Computed values

Mg7PtMo16O56 [P1] by HSE06 hybrid DFT → mean atomic volume 16.3 Å³/atom